Computed values

Ba3U4O12 (barium uranium oxide) in C2/m; r²SCAN+U; energy above hull: 46 meV/atom; density: 7.70 g/cm³
CaZnGa intermetallic in Pnma; r2SCAN; states at the Fermi level: 0.45 per eV per atom
CsPbInF6 (cesium lead indium fluoride) in Imma; r²SCAN+SOC; r2SCAN gap with the coupling: 3.93 eV
GaAl3N4 (gallium aluminum nitride) in Pmn21, native N interstitial, under the most favorable growth conditions for the defect; r²SCAN with HSE06 band edges (remark: further charges may be stable); formation energy with Fermi level at valence band top (charge -3): 18.84 eV
BaAu2SiO3Se in P1; SevenNet-0 (machine-learned potential); lowest optical phonon at the zone centre (negative if imaginary): 39.08 cm⁻¹
LuMnCoSi2 (lutetium manganese cobalt silicide) in P4/nmm; PBEsol; formation energy: -0.8 eV/atom
LaCuSe2 (lanthanum copper selenide) in P21/c; HSE06; computed least direct gap: 1.72 eV; computed band gap with spin-orbit coupling: 1.69 eV
TaAu6Al intermetallic in P4/mmm; PET-OMat-S (machine-learned potential); formation energy: 0.0 eV/atom
Li2Co(CO3)2·4H2O in C2/c; r²SCAN+U+rVV10 shifted to the HSE06 gap; refractive index at 589 nm (along b): 1.53; refractive index at 589 nm (at 37° from a): 1.59; refractive index at 589 nm (at 24° from c): 1.65
FrK2Ag3P2 (francium potassium silver phosphide) in R-3m; r²SCAN+rVV10; electron effective mass: 0.28 m_e
FeIr intermetallic in C2/m; r2SCAN; resistivity times mean free path along worst axis: 26.2 ×10⁻¹⁶ Ω m²
CuMoO4 in P-1; r²SCAN+U; computed band gap: 2.1 eV
La(0001) (P63/mmc) grown on Bi2Te3(0001) (R-3m); r²SCAN+rVV10; shortest distance across: 3.04 Å
hafnium diantimonide in P4/nmm; r2SCAN; ratio of the second-greatest to the greatest of the three principal plasma energies: 1; share of sunlight that a flat surface absorbs: 46 %; transmittance of daylight through a film 10 nm thick: 17 %; plasmonic quality −ε1/ε2 at 633 nm: 0.00; reflectance at 633 nm: 57 %; contrast of the reflectance between polarisations at 633 nm: 11 points
Sc3Cu2Ag3 in P-62m; PBEsol (remark: doubtful); elastic constant C33: 113.8 GPa
YPd5Ge in P4/mmm; r2SCAN; shear modulus: 56.9 GPa; Young's modulus: 151 GPa; Poisson ratio: 0.33; density: 9.81 g/cm³; hydrostatic bulk modulus: 147 GPa; universal anisotropy index: 0.30